Calculated properties

r2SCAN gives Y6C2N [C2/m] a magnetic moment per formula unit of 1.0 μB.

r2SCAN predicts that La3CaSb2 [I4mm] has a magnetic moment per formula unit of 0.87 μB.

r2SCAN+rVV10 gives TlSc2F7 [C2/m] a magnetic moment per formula unit of 0.00 μB.

r2SCAN gives V2Ta2BaO11 [R-3m] a magnetic moment per formula unit of 0.00 μB.

PBE+U predicts that EuB2S4 [P21/c] has a magnetic moment per formula unit of 7.0 μB.

r2SCAN+rVV10 predicts that molysite (ferric chloride) [R-3] (remark: not the ground state) has a magnetic moment per formula unit of 5.0 μB.

r2SCAN predicts that CsRuO6Cl [R-3m] has a magnetic moment per formula unit of 0.27 μB.

r2SCAN gives Li8SrAl4 [I4/mmm] a magnetic moment per formula unit of 0.00 μB.

r2SCAN predicts that CrW3B2 [Fmm2] has a magnetic moment per formula unit of 1.64 μB.

r2SCAN gives AlCo4Fe [P3m1] a magnetic moment per formula unit of 9.7 μB.

TM predicts that PuCs2Br5Cl [Cm] (remark: other calculations of this phase find no net moment) has a magnetic moment per formula unit of 4.00 μB.

mBEEF gives GaCo4Mn3 [P4/mmm] a magnetic moment per formula unit of 12.61 μB.